Computed values

cubic Ti₅Ru₃ [Im3̄m] / HSE06 (remark: other calculations of this phase find no net moment) / total magnetization per formula unit: 3.14 Bohr magnetons
rhombohedral Ge₂TeI₂ [R3̄m] / r2SCAN+rVV10 / total magnetization per formula unit: 0.00 Bohr magnetons